cubic Y-Co-Zn compound Y12Co6Zn (No. 204) by DFT (r2SCAN) => mean-field estimate of the ordering temperature 379 K, Curie–Weiss temperature 379 K, magnon band width 314 meV
orthorhombic Sc-Co-Zn compound Sc3Co3Zn8 (No. 71) by DFT (r2SCAN) => mean-field estimate of the ordering temperature 1150 K, Curie–Weiss temperature 1140 K, magnon band width 797 meV
monoclinic SnMo(PO4)2 (No. 12) by r²SCAN+U => mean-field estimate of the ordering temperature 27 K, Curie–Weiss temperature -33 K
orthorhombic La-Ag-Sn compound La3Ag2Sn (No. 65) by DFT (r2SCAN) => mean-field estimate of the ordering temperature 96 K, Curie–Weiss temperature 96 K, magnon band width 333 meV
trigonal magnesium nickel oxide MgNi2O3 (No. 164) by DFT (r2SCAN) => mean-field estimate of the ordering temperature 384 K, Curie–Weiss temperature -247 K, highest magnon speed 34 km/s, spin-wave velocity along the slowest direction 14 km/s
BiAlRhO6 (P-31c) by DFT (r2SCAN) => mean-field estimate of the ordering temperature 185 K, Curie–Weiss temperature 185 K, magnon band width 138 meV
rhombohedral calcium iridium oxide CaIrO3 (No. 167) by DFT (r2SCAN) => mean-field estimate of the ordering temperature 458 K, Curie–Weiss temperature 458 K, magnon band width 623 meV
monoclinic FeOF (No. 14) by DFT (r2SCAN) => mean-field estimate of the ordering temperature 1150 K, Curie–Weiss temperature -1340 K, magnon band width 133 meV, highest magnon speed 40 km/s
cubic francium potassium molybdenum chloride Fr2KMoCl6 (No. 225) by r²SCAN+U+rVV10 => mean-field estimate of the ordering temperature 2.8 K, Curie–Weiss temperature -8.5 K, magnon band width 0.98 meV, highest magnon speed 0.80 km/s
orthorhombic lutetium cobalt silicide LuCoSi (No. 62) by DFT (r2SCAN) (remark: The state that began with all its spins parallel has moments of quite other sizes, and lies 19 meV per spin above this order in r2SCAN, which is far less than in the model. So its spins don't follow the model, and none of these values can be relied on) => mean-field estimate of the ordering temperature 214 K, Curie–Weiss temperature -166 K, magnon band width 356 meV, highest magnon speed 75 km/s
Cr2ZrO7 (Pnnm) by DFT (r2SCAN) => mean-field estimate of the ordering temperature 518 K, Curie–Weiss temperature 518 K, magnon band width 546 meV
monoclinic potassium lithium manganese nitride KLiMnN2 (No. 12) by DFT (r2SCAN) => mean-field estimate of the ordering temperature 1500 K, magnon band width 531 meV
orthorhombic cesium strontium iron fluoride CsSrFeF6 (No. 74) by r²SCAN+U => mean-field estimate of the ordering temperature 144 K, Curie–Weiss temperature -146 K, magnon band width 15 meV, highest magnon speed 8.4 km/s, spin-wave velocity along the slowest direction 1.5 km/s